Computed values

As1 K1 Li2 (space group No. 59) by r2SCAN => conventional cell volume 186.1 Å³, number of atoms in the cell 8
Co1 Pd5 (space group No. 38) by PBEsol => conventional cell volume 168.9 Å³, number of atoms in the cell 12
Cs1 Rb1 Te1 (space group No. 216) by r2SCAN => conventional cell volume 676.1 Å³, number of atoms in the cell 12
delta-yttrium dihydride by PBE => conventional cell volume (Z = 4) 141.1 Å³
magnesium metagermanate (MgGeO3) (space group No. 146) by rigid-ion Morse (force field) => conventional cell volume (hexagonal axes, Z = 12) 580.9 Å³
Ge7 Pb4 Sn1 (space group No. 156) by BLYP => conventional cell volume 403.9 Å³, number of formula units Z 1
B1 aluminum nitride by PET-MAD-S 1.6 (machine-learned potential) => conventional cell volume (Z = 4) 65.88 Å³
sodium hexabromoplatinate(IV) (Na2PtBr6) (space group No. 162) by r2SCAN+rVV10 => conventional cell volume 245.8 Å³, number of atoms in the cell 9
Ta6Fe7 (space group R3m) by r2SCAN => conventional cell volume (hexagonal axes, 39 atoms) 562.8 Å³
La3Al (space group Pmmn) by r2SCAN => conventional cell volume (8 atoms) 245.6 Å³
NaHf2(AsO4)3 (space group R-3c) by r2SCAN+rVV10 => conventional cell volume (hexagonal axes) 1651 Å³, number of atoms in the cell 108
CsRb2RhF6 (space group R-3) by PBEsol => conventional cell volume (hexagonal axes, Z = 3) 595.1 Å³
KB3C5 (space group Amm2) by PBEsol => conventional cell volume (Z = 2) 253.7 Å³
As1 Ga3 S3 (space group No. 31) by r2SCAN+rVV10 => conventional cell volume 309.3 Å³, number of formula units Z 2
tantalum diselenide (TaSe2) (space group No. 12) by rVV10 => conventional cell volume 275.8 Å³, number of atoms in the cell 12
Hf3 N5 Zr2 (space group No. 71) by PBEsol => conventional cell volume 230.3 Å³, number of formula units Z 2
Rb2AgHg (space group P21/m) by r2SCAN => conventional cell volume 334.1 Å³, number of atoms in the cell 8
Al1 In5 P3 Sb3 (space group No. 38) by r2SCAN => conventional cell volume 582.1 Å³, number of formula units Z 2, volume per atom 24.25 Å³
Cu2 Ni1 (space group No. 225) by LDA => conventional cell volume (12 atoms) 151.3 Å³, volume per atom 12.61 Å³
Na6CdS4 (space group P63mc) by r2SCAN => conventional cell volume 499.8 Å³, number of atoms in the cell 22, volume per atom 22.72 Å³
MnAl (space group Pmma) by r2SCAN => conventional cell volume (4 atoms) 56.24 Å³
Mg1 S3 Th1 (space group No. 62) by r2SCAN => conventional cell volume (20 atoms) 430.8 Å³
RuCoAl2 (space group P21) by LDA => conventional cell volume (Z = 2) 100.2 Å³
Cl1 F1 Rb1 (space group No. 139) by r2SCAN => conventional cell volume 296.7 Å³, number of atoms in the cell 12, volume per atom 24.72 Å³